First-principles data

| Compound | Space group | Theory | Result |
|---|---|---|---|
| YMg6Zn2 | P4/mmm | r²SCAN | E_above_hull 36 meV/atom; crystal binding energy relative to isolated atoms 2.05 eV per atom; DOS(EF) 0.52 per eV per atom; unenhanced Sommerfeld coefficient γ 10.98 mJ/(mol K²); ρ 3.12 g/cc |
| TaRh6Ir | P4/mmm | r²SCAN | E_above_hull 78 meV/atom; crystal binding energy relative to isolated atoms 6.23 eV per atom; DOS(EF) 1.03 per eV per atom; unenhanced Sommerfeld coefficient γ 19.44 mJ/(mol K²); ρ 14.5 g/cc; E_form (SOC) -0.277 eV per atom |